Q: What does PBE+D3(BJ) give for wurtzite ZnTe [P63mc]?
A: The volume of the conventional unit cell (Z = 2) is 114.1 Å³.

Task: estimate the r2SCAN result for Na4AuBr3 [Cmmm].
Answer: unit cell volume 419.7 Å³ and number of formula units Z 2

Task: estimate the PBEsol result for CuSnF6 [P-31c].
Answer: conventional cell volume 206.5 Å³ and number of formula units Z 2

Task: estimate the PBE+D3(BJ) result for Al3Sn [I4/mmm].
Answer: volume of the conventional unit cell 151.1 Å³ and number of formula units Z 2

Q: What does r2SCAN+SOC give for Na2SnCd2Te4 [C2/m]?
A: The cell volume (18 atoms) is 586.2 Å³.

Task: estimate the r2SCAN result for MnAl2H5 [I4mm].
Answer: cell volume V (16 atoms) 109.8 Å³

Q: What does r2SCAN give for Sc3Ru2Cu [P4/mmm]?
A: The cell volume is 99.87 Å³, the number of atoms in the cell is 6 and the volume per atom is 16.65 Å³.

Task: estimate the LDA result for Sc6Ga2C [Fm-3m].
Answer: cell volume 650.9 Å³ and number of atoms in the cell 36

Task: estimate the PBE result for MgCd2 [Fd-3m].
Answer: unit-cell volume (Z = 8) 549.3 Å³ and volume per atom 22.89 Å³

Q: What does MACE-MPA-0 (a learned potential that was trained on PBE), at its own relaxed structure and not DFT's give for Fe2CoGa [F-43m]?
A: The unit-cell volume (Z = 4) is 192.2 Å³.

Task: estimate the r2SCAN result for Sm2Bi [P-62m].
Answer: unit cell volume 283.4 Å³ and number of formula units Z 3

Task: estimate the r2SCAN result for PbCdUO6 [P312].
Answer: cell volume V 124.3 Å³ and number of atoms in the cell 9

Task: estimate the BEEF-vdW result for TiPtS2Se2 [P-3m1] (remark: doubtful: it relaxed to a cell whose proportions differ from the given one's by over 8%).
Answer: cell volume 137.1 Å³, number of atoms in the cell 6 and volume per atom 22.86 Å³

Q: What does r2SCAN+rVV10 give for TlCuMn2Te4 [Ima2]?
A: The volume of the conventional unit cell (32 atoms) is 843.2 Å³.

Task: estimate the r2SCAN+U result for Rb2CoBr4 [P21/m].
Answer: conventional cell volume 504.3 Å³ and number of formula units Z 2

Q: What does r2SCAN+U give for NaFePd2O6 [C2/m]?
A: The unit cell volume is 496.8 Å³ and the number of formula units Z is 4.

Task: estimate the r2SCAN+rVV10 result for Cs2Rh2Sn [R-3m].
Answer: unit-cell volume (hexagonal axes, Z = 3) 607.8 Å³ and volume per atom 40.52 Å³

Q: What does LDA give for titanium orthosilicate (TiSiO4) [Cmmm]?
A: The unit-cell volume (Z = 2) is 106.0 Å³.

Q: What does optB86b-vdW give for PdPb2 [I4/mcm]?
A: The cell volume is 281.5 Å³ and the number of formula units Z is 4.

Q: What does r2SCAN give for In2SeBr2Cl2 [Fmmm]?
A: The unit cell volume is 915.2 Å³, the number of atoms in the cell is 28 and the volume per atom is 32.68 Å³.

Q: What does r2SCAN give for CdSc2Ag [P4/mmm]?
A: The volume of the conventional unit cell is 83.55 Å³, the number of atoms in the cell is 4 and the volume per atom is 20.89 Å³.

Task: estimate the MEAM (force field) result for MnCoNi2 [C2/m].
Answer: unit cell volume (8 atoms) 90.05 Å³ and volume per atom 11.26 Å³

Q: What does rev-vdW-DF2 give for TaNb2WS8 [Imm2]?
A: The conventional cell volume (24 atoms) is 449.0 Å³.

Q: What does r2SCAN give for Ca3FeIrO6 [R-3c]?
A: The unit cell volume (hexagonal axes, 66 atoms) is 788.7 Å³.